DFT results

Formula  Symmetry  Theory  Plasma frequency [eV]  Rms Fermi velocity [×10⁵ m/s]  Resistivity times mean free path [×10⁻¹⁶ Ω m²]  Lowest plasma frequency [eV]  Highest plasma frequency [eV]  Resistivity times mean free path along best axis [×10⁻¹⁶ Ω m²]
Mg2SbTe6Tl3  C2/m, No. 12  r2SCAN+rVV10  2.70  4.03  29.4  2.48  3.06  22.8
Ge2Nb3  P4/mbm, No. 127  r2SCAN meta-GGA  3.66  3.69  15.4  2.57  4.10  13.0
HfNiRhZn  I-4m2  r2SCAN meta-GGA  4.89  6.56  13.7  2.80  7.48  5.83
RuTa3  P4/mmm, No. 123  r2SCAN meta-GGA  5.30  7.26  13.6  4.31  5.73  11.7
C3Sc2W2  C2/m, No. 12  r2SCAN meta-GGA  3.59  4.91  19.8  2.60  4.21  14.8
Pd4ScYZn2  R-3m, No. 166  r2SCAN meta-GGA  5.73  6.57  10.1  4.53  6.24  8.66
TiWMn2  P4/mmm  r2SCAN meta-GGA  4.66  6.90  15.8  4.62  4.73  15.3
Hf2ScZr8  P-1, No. 2  r2SCAN meta-GGA  2.31  2.06  20.7  2.20  2.46  18.4
Ca4MgPd5  P4/mmm, No. 123  r2SCAN meta-GGA  4.84  7.29  16.5  4.62  4.95  15.0
Bi2Ti8V  C2/m, No. 12  r2SCAN meta-GGA  1.21  1.37  50.7  1.08  1.38  41.6
Al3AuSn2Y3  P-62m, No. 189  r2SCAN meta-GGA  3.56  5.04  20.4  2.86  3.87  17.6
Mo2NiRh9  P-1  r2SCAN meta-GGA  3.49  2.47  11.1  2.97  3.89  9.16
CuMn3Pd4  Fmmm, No. 69  r2SCAN meta-GGA  3.76  5.82  21.6  3.63  3.99  20.1
RhTaTi2  P4/mmm, No. 123  r2SCAN meta-GGA  4.58  3.87  9.84  2.74  5.26  7.65
BaCuLa2S4  Cmcm, No. 63  r2SCAN+rVV10  2.11  4.23  53.2  1.19  3.22  26.1
CoPY2  Amm2, No. 38  r2SCAN meta-GGA  2.61  3.29  24.4  2.16  3.09  17.9
Sc2RhSi3  P63/mmc  r2SCAN meta-GGA  2.74  4.14  29.2  2.69  2.82  25.6
AuGa3Ge2Sr3  P-62m, No. 189  r2SCAN meta-GGA  2.93  6.03  35.9  2.60  3.49  25.4
AlCaGe2Sr2  Ibam, No. 72  r2SCAN meta-GGA  1.88  3.30  49.2  1.50  2.17  37.7
La3NPtTe  P21/m, No. 11  r2SCAN+rVV10  0.77  1.65  153  0.64  0.91  113
Ag3AlZn3  P63/m, No. 176  r2SCAN meta-GGA  7.62  12.2  10.7  7.35  8.15  9.72
La2PtSi  P21/m, No. 11  r2SCAN meta-GGA  2.40  3.43  31.3  2.10  2.54  27.7
Ba2GaSn2  C2/m, No. 12  r2SCAN meta-GGA  1.53  3.03  69.4  1.15  1.94  48.2
MgZn3Zr5  P63/mcm, No. 193  r2SCAN meta-GGA  1.53  2.03  46.7  1.32  1.88  31.9